PBEsol, with HSE06's band energies predicts that tetragonal magnesium dihydride [I4₁/amd, tetragonal] (carriers: holes) has a hole mobility from full matrix elements, along the best axis of 190 cm²/(V s), a hole mobility in the basal plane, where the crystal is tetragonal, trigonal or hexagonal of 190 cm²/(V s), a hole mobility along c, where the crystal is tetragonal, trigonal or hexagonal of 31 cm²/(V s), a weighted hole mobility, the mobility times the density-of-states mass to the power 3/2 of 150 cm²/(V s), a momentum relaxation time of holes of 60 fs and a size of the Seebeck coefficient with 10¹⁸ holes per cm³, by that model of 450 μV/K.